Calculated properties

rev-vdW-DF2 run on W2TiS2Se4 [P3m1] finished: unit cell volume (9 atoms) = 184.9 Å³
optB86b-vdW run on tin(II) iodide [No. 12] finished: volume of the conventional unit cell (18 atoms) = 741.1 Å³
vdW-DF3-opt1 run on selenium [No. 221] finished: volume of the unit cell = 21.82 Å³, number of atoms in the cell = 1
r2SCAN+rVV10 run on Mn5GePo3 [P4/nmm] finished: unit cell volume (Z = 2) = 466.4 Å³
MACE-MPA-0 (machine-learned potential) run on nichromite (nickel chromite) finished: unit cell volume (Z = 8) = 599.4 Å³
vdW-DF3-opt2 run on NaAgAl2S4 [No. 82] finished: unit-cell volume (Z = 2) = 350.4 Å³
TPSS run on Sr2ZrTiO6 [No. 38] (remark: doubtful) finished: volume of the unit cell = 265.4 Å³, number of atoms in the cell = 20
SevenNet-l3i5 (machine-learned potential) run on SrCe2Au6Ge6 [No. 69] finished: conventional cell volume (60 atoms) = 1283 Å³, volume per atom = 21.38 Å³
r2SCAN run on Y2Pt8Sb [No. 38] finished: volume of the conventional unit cell (22 atoms) = 423.3 Å³, volume per atom = 19.24 Å³
AM05 run on Cd3SeTe2 [No. 156] finished: unit cell volume (Z = 1) = 195.4 Å³
r2SCAN run on TcIr [No. 187] finished: unit cell volume = 28.18 Å³, number of formula units Z = 1
r2SCAN+rVV10 run on NaTl2PuCl6 [No. 14] finished: conventional cell volume = 574.4 Å³, number of formula units Z = 2
SCAN run on FrKGaAgCl6 [No. 216] finished: cell volume V = 1055 Å³, number of formula units Z = 4
SevenNet-0 (machine-learned potential) run on HfCuSn [No. 62] finished: unit cell volume = 222.7 Å³, number of atoms in the cell = 12
LDA run on B2 RuGa [No. 221] finished: volume of the unit cell (2 atoms) = 26.09 Å³
PBEsol+D3 run on Cd5S2Te3 [No. 44] finished: unit cell volume = 585.2 Å³, number of atoms in the cell = 20, volume per atom = 29.26 Å³